Simulation summary

Sc2CuAu (space group P4/mmm)
functional: rSCAN
density of states within about 0.4 eV of the Fermi level: 0.692 states/eV per atom

wilkmanite (Ni3Se4) (space group C2/m)
functional: vdW-DF-C09
density of states within about 0.4 eV of the Fermi level: 0.642 states/eV per atom

Ti3HfN4 (space group Pm-3m), neutral point defect Ti_{Hf}, 32-atom supercell
functional: LAK
density of states within about 0.4 eV of the Fermi level: 0.405 states/eV per atom

α-MoB2 (space group P6/mmm)
functional: WC
density of states within about 0.4 eV of the Fermi level: 0.501 states/eV per atom

TiCoSi (space group P-62m)
functional: PBE
density of states within about 0.4 eV of the Fermi level: 0.731 states/eV per atom

sudovikovite (PtSe2)
functional: LDA
remark: doubtful: the average over energy may be far from the value at the Fermi level itself, and can even change the other way
density of states within about 0.4 eV of the Fermi level: 0.277 states/eV per atom

CoNi3Fe3Mn (space group Pmm2), superlattice with a 2 + 2 repeat
functional: PBEsol
density of states within about 0.4 eV of the Fermi level: 1.206 states/eV per atom
spin polarisation near the Fermi level: -29.79 %
largest spin moment on one atom: 2.825 μB

Al2ZnNi2Fe (space group Pm), +2% uniaxial deformation along [001]
functional: PBE
density of states within about 0.4 eV of the Fermi level: 0.637 states/eV per atom
spin polarisation near the Fermi level: -11.24 %
largest spin moment on one atom: 0.913 μB
energy relative to the unstrained cell: 2.629 meV/atom
uniaxial stress, positive in tension: 3.357 GPa

CdLa (space group R-3m)
functional: LDA
density of states within about 0.4 eV of the Fermi level: 1.063 states/eV per atom

WMoSrBaO6 (space group P4/mmm), superlattice with a 2 + 2 repeat
functional: PBE
density of states within about 0.4 eV of the Fermi level: 0.378 states/eV per atom

Ni7FeMn6 (space group P4/mmm), (001) biaxial strain, ε = -3%
functional: PW91
density of states within about 0.4 eV of the Fermi level: 0.741 states/eV per atom
spin polarisation near the Fermi level: -50.79 %
largest spin moment on one atom: 3.650 μB

B2 IrAl (space group Pm-3m)
functional: PBEsol
remark: doubtful
density of states within about 0.4 eV of the Fermi level: 0.267 states/eV per atom

rocksalt NbC (space group Fm-3m)
functional: r²SCAN
remark: doubtful
density of states within about 0.4 eV of the Fermi level: 0.342 states/eV per atom

bcc Rb
functional: PBEsol
density of states within about 0.4 eV of the Fermi level: 0.904 states/eV per atom

NiPtGe2 (space group Pmn21)
functional: PBE
density of states within about 0.4 eV of the Fermi level: 0.338 states/eV per atom

Al2PtLi (space group Fm-3m), neutral point defect Vac_{Al}, 32-atom supercell
functional: PBEsol
density of states within about 0.4 eV of the Fermi level: 0.280 states/eV per atom